crystal	space group	theory	remark	result
La5YAu4Zn2	I4mm	HSE06	-	cell volume V (Z = 2) 633.9 Å³
boron sulfide-I	-	BLYP	it relaxed far from the starting structure	cell volume V 2174 Å³; number of formula units Z 8
Sr3Co3Te2O12	R3	r2SCAN+U	-	cell volume V (hexagonal axes, Z = 3) 738.6 Å³; volume per atom 12.31 Å³
hafnium nitride chloride	Pmmn	LDA	-	cell volume V 109.9 Å³; number of atoms in the cell 6